DFT results

r2SCAN meta-GGA run on Co2P in Fm-3m, #225 finished: density of states N(E) averaged over approximately EF ± 0.2 eV = 0.461 states/eV per atom, average Fermi velocity = 5.552 10⁵ m/s
r2SCAN+rVV10 run on BaPbF6 in C2/m, #12 finished: dn_avg/dP = 9.45 10⁻³ per GPa, stress-optical constant C_max = 22.7 per TPa, maximum M2 (longitudinal acoustic mode) = 12.1 10⁻¹⁵ s³/kg, max. Brillouin FOM (n⁷p²/ρv) = 131.7 10⁻⁹ m² s/kg
r2SCAN meta-GGA run on Mn4N3 in Pm-3m, #221 finished: average volume per atom = 10.1 Å^3/atom
r2SCAN meta-GGA run on filled skutterudite LaFe4Sb12 finished: volumetric mass density = 7.84 g/cm^3, E_hull (compound itself excluded from the hull) = 46 meV atom⁻¹, cohesion energy = 3.26 eV/atom, electronic density of states at the Fermi level N(EF) = 0.23 per eV per atom
r2SCAN+U run on Rb7Fe2F11 in I4/mmm, #139 finished: computed lowest direct bandgap = 2.70 eV
HSE06 hybrid DFT run on Tl2HgSiS4 in I-42m, #121 finished: average volume per atom = 25.4 Å^3/atom
r2SCAN meta-GGA run on RbY2CuS4 in Cmcm finished: net magnetization = 0.00 μB per atom
DFT (PBEsol) run on Al in R-3m, #166 finished: frequency of the lowest Γ-point optical mode (negative values denote imaginary frequencies) = -54.24 cm-1
r2SCAN meta-GGA run on KCrI3 in Pnma, #62 finished: largest atomic magnetic moment = 3.76 μB, magnetization = 0.26 T, energetic preference for ferromagnetism over the lowest-lying alternative ordering = 12 meV per magnetic atom
DFT (PBEsol) run on Al2AsSb in P-4m2, #115 finished: polycrystalline transverse sound velocity = 2.879 km s⁻¹, Debye characteristic temperature from elastic data = 322.0 K
HSE06 hybrid DFT run on CrV3AsSe3 in P3m1 finished: computed VBM–CBM gap = 0.96 eV
DFT (PBEsol) run on InAlN2 in R-3m, #166 (remark: doubtful) finished: electron band mass = 0.33 m₀
r2SCAN+rVV10 run on Cs2NaSnBr6 in P4/m, #83, spin-paired calculation finished: average volume per atom = 35.7 Å^3/atom
PET-OMat-S (machine-learned potential) run on TiMo in Pm-3m, #221 finished: average volume per atom = 15.8 Å^3/atom
HSE06 with spin-orbit coupling run on Cs3TaTe4 in I-43m finished: Eg,dir − Eg (HSE06+SOC) = 0.00 eV, SOC-induced band gap narrowing (HSE06) = 0.17 eV
HSE06@PBE run on TlO4Cl in F-43m finished: computed VBM–CBM gap = 6.42 eV
r2SCAN meta-GGA run on TiBe2Ge in I4/mmm, #139 finished: volumetric mass density = 4.72 g/cm^3, cohesion energy = 4.19 eV/atom, electronic density of states at the Fermi level N(EF) = 0.49 per eV per atom
PBE+D3(BJ) run on cubic SrF2 in Fm-3m, -1.2% biaxial strain in the (001) plane finished: computed minimum direct energy gap = 7.037 eV
r2SCAN+rVV10 run on LaCdAs2 in P21/m, #11 finished: E_form = -0.90 eV/atom
DFT (PBEsol) run on Sn3STe2 in P-3m1, #164 finished: C44 = 50.68 GPa, Poisson's ratio from the Hill-averaged bulk and shear moduli = 0.253, polycrystalline longitudinal elastic wave velocity vl = 3.815 km s⁻¹, polycrystalline transverse sound velocity = 2.193 km s⁻¹, Debye characteristic temperature from elastic data = 237.7 K
r2SCAN meta-GGA run on defect chalcopyrite CdAl2Se4 finished: mean high-frequency relative permittivity = 5.529, polarization-averaged long-wavelength refractive index = 2.351, optical anisotropy Δn (ne − no) = -0.022
r2SCAN meta-GGA run on PtSnO2 in R-3m, #166, lattice parameters set to PtCoO2 values finished: computed VBM–CBM gap = 0.00 eV
r2SCAN meta-GGA run on BaNiP2 in Pmma finished: volumetric mass density = 4.47 g/cm^3, E_hull (compound itself excluded from the hull) = 68 meV atom⁻¹, cohesion energy = 4.24 eV/atom
r2SCAN meta-GGA run on Zn2ScGaO5 in R3m, #160 finished: electron band mass = 0.35 m₀